PET-OMat-S (machine-learned potential) predicts that BiIn2Au2Sb [P-4m2, #115] (+3% (001) biaxial strain, out-of-plane dimension fixed) has a lowest optical phonon at the zone centre (negative if imaginary) of 31.58 cm⁻¹.
HSE06 gives AlIn5P4As2 [P3m1, #156] (biaxial ε_∥ = +1.6%, (0001) plane) a lowest optical phonon at the zone centre (negative if imaginary) of 34.41 cm⁻¹.
r2SCAN gives AlScN2 [C2/m, #12] a lowest optical phonon at the zone centre (negative if imaginary) of 206.5 cm⁻¹.
r2SCAN gives IrBa2O4 [I4/mmm, #139] a lowest optical phonon at the zone centre (negative if imaginary) of 95.93 cm⁻¹.
PBEsol predicts that KLiSnS2 [C2/m] (at 2 GPa) has a lowest optical phonon at the zone centre (negative if imaginary) of 24.42 cm⁻¹.
PBEsol predicts that ZnHgMg2Te4 [P-4m2, #115] has a lowest optical phonon at the zone centre (negative if imaginary) of 22.73 cm⁻¹.
rVV10+SOC gives HfBa2S2Se2 [I4/mmm, #139] (biaxial ε_∥ = +1.2%, (001) plane) a lowest optical phonon at the zone centre (negative if imaginary) of 56.45 cm⁻¹.
MACE-MPA-0 (machine-learned potential) gives GaNi3Si2 [P6/mmm, #191] a lowest optical phonon at the zone centre (negative if imaginary) of 99.88 cm⁻¹.
PET-OMat-S (machine-learned potential) gives MnCuLaGe2 [I-4m2, #119] a lowest optical phonon at the zone centre (negative if imaginary) of 83.97 cm⁻¹.
PBEsol predicts that Al5As2P3 [R3m, #160] (biaxial ε_∥ = -1.5%, (0001) plane) has a lowest optical phonon at the zone centre (negative if imaginary) of 56.55 cm⁻¹, a mean electronic relative permittivity of 8.717, a long-wavelength refractive index (mean over directions) of 2.953 and a birefringence (extraordinary less ordinary index) of 0.025.
MACE-MPA-0 (machine-learned potential) predicts that HgGeO3 [R-3c, #167] has a lowest optical phonon at the zone centre (negative if imaginary) of 59.79 cm⁻¹.
PET-MAD-S 1.6 (machine-learned potential) gives ZnRb2Cl4 [I4/mmm, #139] a lowest optical phonon at the zone centre (negative if imaginary) of 59.61 cm⁻¹.
SOGGA gives PtRuP [F-43m, #216] a lowest optical phonon at the zone centre (negative if imaginary) of 222.0 cm⁻¹.
HSE06 predicts that Hf3BN2 [Immm, #71] has a lowest optical phonon at the zone centre (negative if imaginary) of 124.2 cm⁻¹.
r2SCAN predicts that Au2Hf [I4/mmm, #139] has a lowest optical phonon at the zone centre (negative if imaginary) of 93.98 cm⁻¹.
HSE06 gives PtBa [R-3m, #166] (remark: doubtful) a lowest optical phonon at the zone centre (negative if imaginary) of 55.56 cm⁻¹.